We ran DFT-r2SCAN on Hf2PdCu (P4/mmm) and found that its E above hull is 86 meV per atom, its crystal binding energy relative to isolated atoms is 5.54 eV atom⁻¹, its Fermi-level density of states is 0.91 per eV per atom, its Sommerfeld constant without mass enhancement is 8.56 mJ/(mol K²), its density is 12.6 g/cm³ and its formation energy E_f calculated with spin–orbit coupling (SOC) is -0.359 eV atom⁻¹.
We ran DFT-r2SCAN on Al2Cu2PtRhTi2 (P-4m2, no. 115) and found that its E above hull is 17 meV per atom, its crystal binding energy relative to isolated atoms is 5.15 eV atom⁻¹, its Fermi-level density of states is 0.68 per eV per atom, its Sommerfeld constant without mass enhancement is 12.88 mJ/(mol K²), its density is 8.49 g/cm³ and its formation energy E_f calculated with spin–orbit coupling (SOC) is -0.719 eV atom⁻¹.
We ran r2SCAN+rVV10 on Pb4K3Cl12 (Im-3, no. 204) and found that its E above hull is 86 meV per atom, its crystal binding energy relative to isolated atoms is 3.22 eV atom⁻¹, its Fermi-level density of states is 0.21 per eV per atom, its Sommerfeld constant without mass enhancement is 9.3 mJ/(mol K²), its density is 3.57 g/cm³ and its formation energy E_f calculated with spin–orbit coupling (SOC) is -1.534 eV atom⁻¹.
When AuAgBa2 (P21/m, no. 11) is calculated with DFT-r2SCAN, the E above hull is 0.0 meV per atom, the crystal binding energy relative to isolated atoms is 3.12 eV atom⁻¹, the Fermi-level density of states is 0.63 per eV per atom, the Sommerfeld constant without mass enhancement is 5.92 mJ/(mol K²), the density is 6.91 g/cm³ and the formation energy E_f calculated with spin–orbit coupling (SOC) is -0.526 eV atom⁻¹.
We ran DFT-r2SCAN on Al2Ti2Zr (P4/mbm, no. 127) and found that its E above hull is 60 meV per atom, its crystal binding energy relative to isolated atoms is 4.81 eV atom⁻¹, its Fermi-level density of states is 0.71 per eV per atom, its Sommerfeld constant without mass enhancement is 8.40 mJ/(mol K²) and its density is 4.44 g/cm³.
We ran DFT-r2SCAN on CrSbS2 (P21/m) and found that its E above hull is 43 meV per atom, its crystal binding energy relative to isolated atoms is 3.67 eV atom⁻¹, its Fermi-level density of states is 0.13 per eV per atom, its Sommerfeld constant without mass enhancement is 1.20 mJ/(mol K²), its density is 4.68 g/cm³ and its formation energy E_f calculated with spin–orbit coupling (SOC) is -0.678 eV atom⁻¹.
When BaNiSe2 (P4/nmm) is calculated with DFT-r2SCAN, the E above hull is 35 meV per atom, the crystal binding energy relative to isolated atoms is 4.27 eV atom⁻¹, the Fermi-level density of states is 0.26 per eV per atom, the Sommerfeld constant without mass enhancement is 2.40 mJ/(mol K²) and the density is 5.84 g/cm³.
When Hf3Ga2Sb (Pbcm) is calculated with DFT-r2SCAN, the E above hull is 0.0 meV per atom, the crystal binding energy relative to isolated atoms is 5.17 eV atom⁻¹, the Fermi-level density of states is 0.46 per eV per atom, the Sommerfeld constant without mass enhancement is 6.54 mJ/(mol K²), the density is 11.54 g/cm³ and the formation energy E_f calculated with spin–orbit coupling (SOC) is -0.619 eV atom⁻¹.